Calculated properties

Compound; Space group; System; Functional; Result; experiment
Tb5Br8 (terbium bromide); C2/m; -; r²SCAN+rVV10; "convex hull distance ΔE_hull 61 meV atom⁻¹; density of states at the Fermi energy 0.32 per eV per atom; band-structure Sommerfeld coefficient γ_band 9.8 mJ/(mol K²); density 6.04 g/cc; net magnetic moment excluding 4f moments 0.50 μB per formula unit"; -
Mg2InN (magnesium indium nitride); P6_3/mmc; -; r²SCAN, harmonic, at constant volume; CV(298 K) from r2SCAN harmonic phonons 82.8 J/(mol K); -
Ti2ZnAl3; Cmmm; -; DFT-r2SCAN; "convex hull distance ΔE_hull 0.0 meV atom⁻¹; atomization energy per atom 4.03 eV atom⁻¹; density of states at the Fermi energy 0.48 per eV per atom; band-structure Sommerfeld coefficient γ_band 6.72 mJ/(mol K²); density 4.33 g/cc"; -
YCu6O8 (yttrium copper oxide); Fm-3m; -; DFT-r2SCAN; "convex hull distance ΔE_hull 57 meV atom⁻¹; atomization energy per atom 4.59 eV atom⁻¹; density of states at the Fermi energy 0.09 per eV per atom; band-structure Sommerfeld coefficient γ_band 3.0 mJ/(mol K²); density 5.06 g/cc"; -
zinc-blende ZnO; -; -; DFT-r2SCAN; "CV at 50 K 8.0 J/(mol K); CV at 100 K 18.2 J/(mol K); CV at 200 K 32.2 J/(mol K); CV at 298 K 39.8 J/(mol K); CV at 600 K 47.0 J/(mol K); CV at 1000 K 48.8 J/(mol K)"; ZnO (zincite, P63mc): heat capacity = 40.25 J/(mol K) (298 K)
CdAs2 (cadmium arsenide); I4_122; at 3 GPa; PET-OMAD-S (machine-learned potential); "frequency of the lowest Γ-point optical mode (negative values denote imaginary frequencies) 41.31 cm⁻¹; αV/3 (300 K) 3.898 ×10⁻⁶ K⁻¹; Grüneisen constant γ at 300 K 0.380; constant-pressure heat capacity at 300 K 71.25 J/(mol K); standard entropy at 298.15 K 119.73 J/(mol K)"; -
Nb-Fe-Ni-Sn compound Nb2FeNiSn2; I-42d; -; DFT-r2SCAN; "CV at 50 K 28.8 J/(mol K); CV at 100 K 82.8 J/(mol K); CV at 200 K 126.0 J/(mol K); CV at 298 K 138.6 J/(mol K); CV at 600 K 147.0 J/(mol K); CV at 1000 K 148.8 J/(mol K)"; -
Sc3RhB2 (scandium rhodium boride); Pmmm; -; PET-OMat, harmonic, on a structure that the potential relaxed and DFT didn't; "upper-to-lower edge frequency ratio of the lowest phonon band gap (machine-learning potential, 1 if no gap) 1; zero-point energy from a machine-learned potential 58.7 meV atom⁻¹; S_vib (298 K, MLIP) 137.4 J/(mol K)"; -
BaCu2Se2; Pnma; -; DFT-r2SCAN; "phonon entropy at 50 K 32.5 J/(mol K); phonon entropy at 100 K 88.0 J/(mol K); phonon entropy at 200 K 163.5 J/(mol K); phonon entropy at 298 K 211.5 J/(mol K); phonon entropy at 600 K 297.0 J/(mol K); phonon entropy at 1000 K 360.5 J/(mol K)"; -
AgCu2GaS4 (silver copper gallium sulfide); Pmn2_1; lattice fixed to that of AgCd2GaS4; PBEsol+DMFT; γel 23.784 mJ/(mol K²); -
CrCoRuSi (chromium cobalt ruthenium silicide); F-43m; -; DFT-r2SCAN; "convex hull distance ΔE_hull 84 meV atom⁻¹; atomization energy per atom 5.13 eV atom⁻¹; density of states at the Fermi energy 0.49 per eV per atom; band-structure Sommerfeld coefficient γ_band 4.64 mJ/(mol K²); density 8.35 g/cc"; -
HgCdSeTe; I2_12_12_1; -; DFT-PBEsol; "frequency of the lowest Γ-point optical mode (negative values denote imaginary frequencies) 22.24 cm⁻¹; αV/3 (300 K) 3.589 ×10⁻⁶ K⁻¹; Grüneisen constant γ at 300 K 0.386; constant-pressure heat capacity at 300 K 97.36 J/(mol K); standard entropy at 298.15 K 195.56 J/(mol K)"; -